Sn3Sr2O8 in P6_3mc by r²SCAN → mean Sr on-site force constant 142 N/m, mean Sn on-site force constant 395 N/m, mean O on-site force constant 189 N/m
Mo3ScZnO8 in Cc by r²SCAN+U → mean Zn on-site force constant 149 N/m, mean Sc on-site force constant 213 N/m, mean Mo on-site force constant 405 N/m, mean O on-site force constant 208 N/m
MoSmO4Cl in C2/m by r²SCAN → mean Sm on-site force constant 185 N/m, mean Mo on-site force constant 974 N/m, mean O on-site force constant 258 N/m, mean Cl on-site force constant 65 N/m
LiAuF6 in R-3 by r²SCAN → mean Li on-site force constant 40 N/m, mean Au on-site force constant 999 N/m, mean F on-site force constant 165 N/m
TlPd5As in P4/mmm by r²SCAN → mean Pd on-site force constant 113 N/m, mean Tl on-site force constant 114 N/m, mean As on-site force constant 170 N/m
ZrSrSi2O7 in P2_1/c by r²SCAN → mean Sr on-site force constant 98 N/m, mean Zr on-site force constant 381 N/m, mean Si on-site force constant 744 N/m, mean O on-site force constant 305 N/m
MgPt5As in P4/mmm by r²SCAN → mean Mg on-site force constant 98 N/m, mean Pt on-site force constant 169 N/m, mean As on-site force constant 171 N/m
BiO4N in Pcca by r²SCAN+rVV10 → mean Bi on-site force constant 168 N/m, mean N on-site force constant 897 N/m, mean O on-site force constant 309 N/m
spinel ZnCr2S4 in Fd-3m by r²SCAN → mean Zn on-site force constant 103 N/m, mean Cr on-site force constant 204 N/m, mean S on-site force constant 159 N/m
Ag3SbSe2S2 in C2 by r²SCAN+rVV10 → mean Ag on-site force constant 52 N/m, mean Sb on-site force constant 226 N/m, mean Se on-site force constant 105 N/m, mean S on-site force constant 117 N/m
ZnBaP2O7 in P-1 by r²SCAN → mean Ba on-site force constant 92 N/m, mean Zn on-site force constant 160 N/m, mean P on-site force constant 1018 N/m, mean O on-site force constant 351 N/m
NiNbB in Cmcm by r²SCAN → mean Nb on-site force constant 283 N/m, mean Ni on-site force constant 117 N/m, mean B on-site force constant 242 N/m
HfP2S6 in P4_2/m by r²SCAN → mean Hf on-site force constant 171 N/m, mean P on-site force constant 386 N/m, mean S on-site force constant 163 N/m
CuAlCr4S8 in F-43m by r²SCAN → mean Cu on-site force constant 71 N/m, mean Al on-site force constant 186 N/m, mean Cr on-site force constant 196 N/m, mean S on-site force constant 162 N/m
MnCsO4 in Pnma by r²SCAN → mean Cs on-site force constant 32 N/m, mean Mn on-site force constant 1142 N/m, mean O on-site force constant 284 N/m
Ba3LiSbO6 in R-3c by r²SCAN → mean Li on-site force constant 26 N/m, mean Ba on-site force constant 115 N/m, mean Sb on-site force constant 557 N/m, mean O on-site force constant 146 N/m
Bi2PbPo2S2 in R-3m by r²SCAN+rVV10 → mean Pb on-site force constant 47 N/m, mean Bi on-site force constant 80 N/m, mean Po on-site force constant 81 N/m, mean S on-site force constant 49 N/m
Mo2BiAgO8 in I-4 by r²SCAN → mean Ag on-site force constant 53 N/m, mean Bi on-site force constant 111 N/m, mean Mo on-site force constant 855 N/m, mean O on-site force constant 222 N/m
CsBr3 in Pnma by r²SCAN+rVV10 → mean Cs on-site force constant 29 N/m, mean Br on-site force constant 54 N/m
FePS in Pmn2_1 by r²SCAN → mean Fe on-site force constant 270 N/m, mean P on-site force constant 222 N/m, mean S on-site force constant 227 N/m
Ta3LaO9 in Pnma by r²SCAN → mean La on-site force constant 176 N/m, mean Ta on-site force constant 481 N/m, mean O on-site force constant 231 N/m
SnCdK2 in Cmcm by r²SCAN → mean K on-site force constant 19 N/m, mean Cd on-site force constant 58 N/m, mean Sn on-site force constant 67 N/m
ordered Sr0.5Ca0.5N2 in C2 by r²SCAN → mean Sr on-site force constant 114 N/m, mean Ca on-site force constant 89 N/m, mean N on-site force constant 333 N/m
GaScZnO4 in Imma by r²SCAN → mean Zn on-site force constant 148 N/m, mean Sc on-site force constant 289 N/m, mean Ga on-site force constant 250 N/m, mean O on-site force constant 207 N/m
VTaO4 in C2/m by r²SCAN+U → mean Ta on-site force constant 586 N/m, mean V on-site force constant 303 N/m, mean O on-site force constant 242 N/m
NbCoBa2O6 in I4/mmm by r²SCAN+U → mean Ba on-site force constant 120 N/m, mean Co on-site force constant 198 N/m, mean Nb on-site force constant 409 N/m, mean O on-site force constant 161 N/m
antifluorite Li2Se by r²SCAN → mean Li on-site force constant 43 N/m, mean Se on-site force constant 85 N/m
delta-BiB3O6 by r²SCAN → mean Bi on-site force constant 167 N/m, mean B on-site force constant 496 N/m, mean O on-site force constant 386 N/m
N2H7VO5P in P2_1 by r²SCAN+U+rVV10 → mean V on-site force constant 558 N/m, mean P on-site force constant 997 N/m, mean O on-site force constant 327 N/m, mean N on-site force constant 931 N/m, mean H on-site force constant 262 N/m
GaS2 in P-1 by r²SCAN+rVV10 → mean Ga on-site force constant 185 N/m, mean S on-site force constant 153 N/m
monazite-type CaSeO4 by r²SCAN → mean Ca on-site force constant 91 N/m, mean Se on-site force constant 966 N/m, mean O on-site force constant 269 N/m
ZnCaPF in P4/nmm by r²SCAN → mean Ca on-site force constant 91 N/m, mean Zn on-site force constant 92 N/m, mean P on-site force constant 126 N/m, mean F on-site force constant 87 N/m